Simulation summary

Q: What does r²SCAN with HSE06 band edges give for the Zr<sub>Sc</sub> defect in pyrochlore-type scandium disilicate?
A: The zero phonon line (hole capture at charge 0) is 4.66 eV, the relaxation energy (hole capture at charge 0) is 0.75 eV, the mean phonon energy (hole capture at charge 0) is 78 meV and the emission peak if radiative (hole capture at charge 0) is 3.90 eV.

Q: What does r2SCAN meta-GGA give for cubic ZrWMn<sub>4</sub> intermetallic (F-43m)?
A: The energy of formation is 0.2 eV/atom.

Q: What does r²SCAN+rVV10 give for monoclinic copper selenide (Cu<sub>2</sub>Se<sub>3</sub>) (P2/m)?
A: The energy of formation is -0.1 eV/atom.

Q: What does r²SCAN+SOC give for monoclinic vanadium(V) oxide (Cc)?
A: The undoped Seebeck coefficient with scattering by density of states (900 K) is -822 μV/K.

Task: estimate the PBE0 result for the V<sub>Al</sub>-Ga<sub>Al</sub> complex in theta-aluminum oxide (remark: Ga_Al–v_Al(-3) may not be converged; v_Al(-3) may not be converged).
Answer: binding energy (positive if they attract) (Ga_Al(0) + v_Al(-3) → Ga_Al–v_Al(-3)) 0.13 eV

Task: estimate the r²SCAN+DMFT at 600 K with a fixed double counting, paramagnetic result for HfTiZnN (Cmcm) (double counting: fixed, bands: r2scan, kelvin: 600).
Answer: paramagnet's gap by DMFT 0.0 eV, mass enhancement by DMFT 1.14, electronic heat capacity coefficient γ by DMFT, per formula unit 4.9 mJ/(mol K²), paramagnet's largest lasting local moment along one axis by DMFT 0.13 μB and largest instantaneous local moment along one axis by DMFT 1.61 μB

Q: What does r²SCAN+rVV10 give for amorphous Ge45Te39Se16 (remark: a learned potential made the glass; this method failed its lab check; its conductivities tend to be low)?
A: The Allen-Feldman thermal conductivity at 300 K is 0.162 W/(m K) and the thermal diffusivity at 300 K is 0.121 mm²/s.

Task: estimate the r²SCAN+SOC result for monoclinic BiTeSe (C2/m) (remark: The undoped crystal's own electrons and holes change the coefficient by 10 μV/K or more up to 10¹⁹ per cm³ at 300 K, up to 10²⁰ at 600 K and up to 10²⁰ at 900 K, and the second set's often at heavier doping and lower temperature too. Those values, of which some even have their sign reversed, hang on the gap, and on giving electrons and holes the same relaxation time. r2SCAN usually makes a gap too narrow. HSE06 gives these bands a gap of 0.04 eV).
Answer: undoped Seebeck coefficient (300 K) 79 μV/K, undoped Seebeck coefficient (600 K) 29 μV/K and undoped Seebeck coefficient (900 K) -6 μV/K

Task: estimate the r²SCAN+rVV10, for its lowest face result for orthorhombic IrCuAl<sub>2</sub> intermetallic (Cmme).
Answer: surface energy 2.00 J/m² and work function 4.87 eV

Q: What does r²SCAN+rVV10 give for monoclinic C<sub>14</sub>H<sub>42</sub>CdN<sub>4</sub>O<sub>16</sub> (C2)?
A: The electron mass within layers is 2.2 m_e, the electron density of states mass is 2.1 m_e, the effective density of conduction states at 300 K is 7.4e+19 per cm³, the distance to the next conduction band is 0.13 eV, the hole mass is 6.1 m_e and the hole mass within layers is 4.2 m_e.

Q: What does r²SCAN+rVV10 give for Y3P2Te (P63/mmc)?
A: The energy of formation is -1.9 eV/atom.

Q: What does r2SCAN meta-GGA give for monoclinic sodium lanthanum platinum oxide (Na<sub>2</sub>La<sub>2</sub>PtO<sub>6</sub>) (C2)?
A: The electrons per atom (filled shells, La 5d) is 1.2, the band centre from the valence band top (filled shells, La 5d) is -3.19 eV, the electrons per atom (filled shells, La 4f) is 0.2, the band centre from the valence band top (filled shells, La 4f) is -2.11 eV, the electrons per atom (filled shells, Pt 5d) is 7.6 and the band centre from the valence band top (filled shells, Pt 5d) is -3.78 eV.

Task: estimate the r²SCAN+rVV10 result for AuKCl2 (R-3m, rhombohedral).
Answer: electron density of states mass 0.81 m_e, effective density of conduction states at 300 K 1.8e+19 per cm³, distance to the next conduction band 2.33 eV, hole mass 1.9 m_e, hole density of states mass 4.0 m_e and effective density of valence states at 300 K 2e+20 per cm³

Task: estimate the r²SCAN+rVV10 result for tetragonal Sr<sub>2</sub>ZnN<sub>2</sub> (110) with a cubic Au (110) overlayer, fit 4.
Answer: shortest distance across 2.14 Å and interface dipole 2.30 eV

Q: What does r²SCAN+U give for szomolnokite (FeSO<sub>4</sub>·H<sub>2</sub>O)?
A: The elastic constant (C46) is 4.6 GPa.

Task: estimate the r2SCAN meta-GGA result for YAgHfS4 (Imma) (at 600 K).
Answer: median free path (heat carriers) 20 nm, median speed (heat carriers) 2.0 km/s and median lifetime (heat carriers) 8.4 ps

Task: estimate the r2SCAN meta-GGA result for cubic RhSn intermetallic (Pm-3m).
Answer: density of states within about 0.2 eV of the Fermi level 0.772 states/eV per atom, mean Fermi velocity 4.739 10⁵ m/s and energy relative to the P213 structure 162.6 meV/atom

Task: estimate the r2SCAN meta-GGA result for monoclinic PdGa<sub>2</sub>Al<sub>8</sub> intermetallic (C2/m).
Answer: mean Bader charge (Pd) -1.92 e, mean Bader charge (Ga) -0.75 e and mean Bader charge (Al) 0.43 e

Task: estimate the r²SCAN+rVV10 result for 57.5Al<sub>2</sub>O<sub>3</sub>·25.2SiO<sub>2</sub>·17.3ZrO<sub>2</sub> glass (remark: a learned potential made the glass).
Answer: harmonic heat capacity (100 K) 0.219 J/(g K), harmonic heat capacity (150 K) 0.372 J/(g K), harmonic heat capacity (200 K) 0.506 J/(g K), harmonic heat capacity (250 K) 0.617 J/(g K), harmonic heat capacity (300 K) 0.704 J/(g K) and harmonic heat capacity (400 K) 0.827 J/(g K)

Task: estimate the HSE06+SOC result for orthorhombic Cd<sub>4</sub>TeSe<sub>3</sub> (Pmm2).
Answer: undoped Seebeck coefficient (600 K) -667 μV/K and undoped Seebeck coefficient (900 K) -457 μV/K

Q: What does r2SCAN meta-GGA give for orthorhombic CoIr<sub>5</sub> intermetallic (Cmmm)?
A: The largest spin moment within a sphere is 2.03 μB.

Task: estimate the r2SCAN meta-GGA result for orthorhombic Ru<sub>2</sub>PtGa<sub>3</sub> intermetallic (Cmmm).
Answer: resistivity times mean free path along worst axis 20.8 ×10⁻¹⁶ Ω m²

Q: What does r2SCAN meta-GGA give for the (20-3) surface plane of monoclinic Y<sub>2</sub>ThNi<sub>2</sub> intermetallic (C2/m) (no spin)?
A: The surface energy is 1.0 J/m2.

Q: What does r2SCAN meta-GGA give for tetragonal samarium osmium germanide (SmOsGe) (I4/mmm)?
A: The shear modulus is 60 GPa and the Young's modulus is 148 GPa.

Task: estimate the HSE06 hybrid DFT result for rhombohedral calcium mercury bromide (Ca<sub>3</sub>HgBr<sub>8</sub>) (R-3m).
Answer: computed layer band gap 3.30 eV

Q: What does r2SCAN meta-GGA give for the (100) surface of TaW8Mo3 (C2/m) (ending in TaMo over WMo)?
A: The work function is 3.6 eV.

Task: estimate the r2SCAN meta-GGA result for triclinic BeCu<sub>2</sub>GeTeSe<sub>3</sub> (P1).
Answer: mean electron mass 0.25 m_e

Task: estimate the r²SCAN+U result for rhombohedral Ba<sub>3</sub>Fe(BO<sub>3</sub>)<sub>3</sub> (R-3).
Answer: bulk modulus 92 GPa

Q: What does HSE06 hybrid DFT give for wurtzite silicon carbide (temperature: 300)?
A: The lattice thermal conductivity in its best direction at 300 K by the Boltzmann equation in HSE06 is 554.31 W/(m K), the mean lattice thermal conductivity with one isotope of each element at 300 K by the Boltzmann equation in HSE06 is 602.37 W/(m K), the share of the heat-carrying phonons' scattering that is by four-phonon collisions at 300 K by the Boltzmann equation in HSE06 is 1.2 %, the free path beyond which half of the heat is carried at 300 K by the Boltzmann equation in HSE06 is 1121.2 nm, the lattice thermal conductivity along a at 300 K by the Boltzmann equation in HSE06 is 554.31 W/(m K) and the lattice thermal conductivity along b at 300 K by the Boltzmann equation in HSE06 is 554.31 W/(m K).
When SiC (6H, P63mc) is measured, the thermal conductivity is 490 W/(m K) (single crystal, in the basal plane, 300 K, high purity).

Task: estimate the r²SCAN+rVV10 result for monoclinic barium gadolinium chloride (BaGdCl<sub>5</sub>) (C2/c).
Answer: field gradient Vzz (Ba) 4.22 ×10²¹ V/m², field gradient's asymmetry (Ba) 0.30, quadrupole coupling size (Ba) 24.1 MHz, highest NQR line (Ba) 12.2 MHz, field gradient Vzz (Gd) 9.01 ×10²¹ V/m² and field gradient's asymmetry (Gd) 0.88

Task: estimate the SevenNet-0 (machine-learned potential) result for hexagonal LaPt<sub>4</sub>Ga<sub>6</sub> intermetallic (P-6m2).
Answer: elastic constant C44 24.32 GPa, Poisson's ratio (Hill average) 0.426, longitudinal speed of sound in a polycrystal 3.556 km/s, transverse speed of sound in a polycrystal 1.280 km/s and elastic Debye temperature 165.7 K

Q: What does DFT (PBEsol) give for rhombohedral potassium silver fluoride (KAgF<sub>2</sub>) (R-3m)?
A: The lowest optical phonon at the zone centre (negative if imaginary) is 91.41 cm⁻¹.